Computed values

Fe3Ge (space group Pmmn) was studied in r2SCAN meta-GGA, where its nearest neighbours (Fe–Fe) equals 2.44 Å and its nearest neighbours (Fe–Ge) equals 2.53 Å. Cs2PuBr2Cl4 (space group I4/mmm) was studied in r2SCAN+rVV10, where its nearest neighbours (Pu–Cl) equals 2.59 Å, its nearest neighbours (Pu–Br) equals 2.74 Å and its nearest neighbours (Cs–Cl) equals 3.75 Å. Within r2SCAN meta-GGA, Pd2InTe (space group P21/c) is found to have a nearest neighbours (Pd–Te) of 2.63 Å and a nearest neighbours (Pd–In) of 2.70 Å. BiInCl4 (space group C2/c) was studied in r2SCAN+rVV10, where its nearest neighbours (Bi–Cl) equals 2.61 Å and its nearest neighbours (In–Cl) equals 3.01 Å. Mn4Ni5Si3 (space group Amm2) was studied in r2SCAN meta-GGA, where its nearest neighbours (Ni–Si) equals 2.25 Å, its nearest neighbours (Mn–Ni) equals 2.65 Å and its nearest neighbours (Mn–Si) equals 2.67 Å. Within r2SCAN meta-GGA, MnIrAl2 (space group I4/mmm) is found to have a nearest neighbours (Ir–Al) of 2.62 Å and a nearest neighbours (Mn–Al) of 2.62 Å. CsCo(SeO4)2 (space group P-1) was studied in r2SCAN+U, where its nearest neighbours (Se–O) equals 1.62 Å, its nearest neighbours (Co–O) equals 1.96 Å and its nearest neighbours (Cs–O) equals 3.13 Å. Within r2SCAN+rVV10, Cs3PaNp2S6 (space group C2/m) is found to have a nearest neighbours (Pa–S) of 2.77 Å, a nearest neighbours (Np–S) of 2.84 Å and a nearest neighbours (Cs–S) of 3.46 Å. TiTaFe4 (space group F-43m) was studied in r2SCAN meta-GGA, where its nearest neighbours (Fe–Fe) equals 2.41 Å, its nearest neighbours (Ta–Fe) equals 2.83 Å and its nearest neighbours (Ti–Fe) equals 2.83 Å. Cs2Ho2HfS6 (space group C2/m) was studied in r2SCAN+rVV10, where its nearest neighbours (Hf–S) equals 2.57 Å, its nearest neighbours (Ho–S) equals 2.71 Å and its nearest neighbours (Cs–S) equals 3.43 Å. Within r2SCAN+U+rVV10, CsCuBr3 (space group C2221) is found to have a nearest neighbours (Cu–Br) of 2.39 Å and a nearest neighbours (Cs–Br) of 3.63 Å. CaCd3(CO3)4 (space group R32) was studied in r2SCAN meta-GGA, where its nearest neighbours (C–O) equals 1.28 Å, its nearest neighbours (Cd–O) equals 2.25 Å and its nearest neighbours (Ca–O) equals 2.43 Å.